* Rb2Se (rubidium selenide) (Pnma): r2SCAN+rVV10 valence-band separation E_v1 − E_v2 0.00 eV
* LiAc2TaS6 (R-3): r2SCAN valence-band separation E_v1 − E_v2 0.52 eV
* GeNb(PO4)3 (R3c): r2SCAN valence-band separation E_v1 − E_v2 0.06 eV
* Sm3AgSiS7 (P63): r2SCAN valence-band separation E_v1 − E_v2 0.00 eV
* LiLaCe2N4 (Cmcm): r2SCAN valence-band separation E_v1 − E_v2 0.02 eV
* Y2CI2 (P-3m1): r2SCAN+rVV10 valence-band separation E_v1 − E_v2 0.00 eV
* Cd3(SeO3)2Cl2 (C2/m): r2SCAN valence-band separation E_v1 − E_v2 0.20 eV
* C6H5N2O6Rb (P2_1/c): r2SCAN+rVV10 valence-band separation E_v1 − E_v2 0.00 eV
* K2Sb4S7 (C2/c): r2SCAN+rVV10 valence-band separation E_v1 − E_v2 0.00 eV
* TlPbSCl (P3m1): r2SCAN+rVV10 valence-band separation E_v1 − E_v2 1.52 eV
* Ba2CaSeO6 (Fm-3m): r2SCAN valence-band separation E_v1 − E_v2 0.00 eV
* NaLi2CuBr4 (I-42m): r2SCAN+rVV10 valence-band separation E_v1 − E_v2 0.00 eV
* BaGeTe2 (C2/c): r2SCAN+rVV10 valence-band separation E_v1 − E_v2 0.03 eV
* NaLaTi2O6 (sodium lanthanum titanate) (Pmn2_1): r2SCAN valence-band separation E_v1 − E_v2 0.00 eV
* Na3Li3ZnF8 (R-3m): r2SCAN valence-band separation E_v1 − E_v2 0.00 eV
* K2AgSbCl6 (P-1): r2SCAN+rVV10 valence-band separation E_v1 − E_v2 0.98 eV
* Cs2Rb3InBr6 (C2/m): r2SCAN+rVV10 valence-band separation E_v1 − E_v2 1.04 eV
* C5H5N6NaO (P21/c): r2SCAN+rVV10 valence-band separation E_v1 − E_v2 0.00 eV
* YSb3Te6 (P2_1/m): r2SCAN+rVV10 valence-band separation E_v1 − E_v2 0.23 eV
* FrMgAuS2 (Cmme): r2SCAN+rVV10 valence-band separation E_v1 − E_v2 0.48 eV
* Co3InSnS2 (R-3m): r2SCAN valence-band separation E_v1 − E_v2 0.51 eV
* BaPdO2 (Cmcm): r2SCAN valence-band separation E_v1 − E_v2 0.01 eV
* Cs2Ag2SeS (P2_1/m): r2SCAN+rVV10 valence-band separation E_v1 − E_v2 0.04 eV
* CsSb2Br7 (P-1): r2SCAN+rVV10 valence-band separation E_v1 − E_v2 0.03 eV
* CsCeCuS3 (Cmcm): r2SCAN+rVV10 valence-band separation E_v1 − E_v2 0.00 eV
* Al(OH)2Br·2H2O (C2/c): r2SCAN+rVV10 valence-band separation E_v1 − E_v2 0.00 eV
* Te6O11Br2 (Cmcm): r2SCAN+rVV10 valence-band separation E_v1 − E_v2 0.00 eV
* K3WOS3Cl (Pca2_1): r2SCAN+rVV10 valence-band separation E_v1 − E_v2 0.00 eV
* LiTl2RhBr6 (P-3m1): r2SCAN+rVV10 valence-band separation E_v1 − E_v2 0.00 eV
* TeS2 (tellurium disulfide) (P-3m1): r2SCAN+rVV10 valence-band separation E_v1 − E_v2 1.23 eV
* Rb3Ag(SeO4)2 (P-3m1): r2SCAN valence-band separation E_v1 − E_v2 0.00 eV
* Ba2SrTe3 (Immm): r2SCAN+rVV10 valence-band separation E_v1 − E_v2 0.00 eV